Crystal, Symmetry, Case, Theory, Remark, Result
CoSb2-type RhP2, -, "vacant P site (VP), site 4e at 0.34 0.62 0.13", r2SCAN with HSE06 band edges, further charges may be stable, ε(1+/0) − Ev 0.44 eV; Ec − ε(1+/0) 0.38 eV; ε(0/1-) − Ev 0.60 eV; Ec − ε(0/1-) 0.22 eV
BiIn2Se4, P4/nnc, Cl on Se's site, DD-RSH-CAM, -, ε(1+/1-) − Ev 1.97 eV; Ec − ε(1+/1-) 0.54 eV
IrF3, R-3c, interstitial Ir (Ir_i), HSE06, -, ε(1+/0) − Ev 0.56 eV; Ec − ε(1+/0) 2.67 eV
Mg2Te2O7, Cm, H at an interstitial site (H_i), DD-RSH-CAM, -, ε(1+/1-) − Ev 4.04 eV; Ec − ε(1+/1-) 2.11 eV
orthorhombic BiSbSe3, Pnma, Te at the Sb position (TeSb), r2SCAN+rVV10 with HSE06 band edges, -, ε(1+/1-) − Ev 1.07 eV; Ec − ε(1+/1-) 0.27 eV
Zn2SnSiAs4, I-4, "vacant Zn site (VZn), site 2a at 0 0 0", DD-RSH-CAM, further charges may be stable, ε(2+/2-) − Ev 0.30 eV; Ec − ε(2+/2-) 1.20 eV
MgP2O6, C2/c, H at an interstitial site (H_i), HSE06, -, ε(1+/1-) − Ev 4.60 eV; Ec − ε(1+/1-) 3.14 eV
Ag2SeO3, P21/c, interstitial H, r2SCAN with HSE06 band edges, further charges may be stable, ε(1+/1-) − Ev 2.35 eV; Ec − ε(1+/1-) 1.00 eV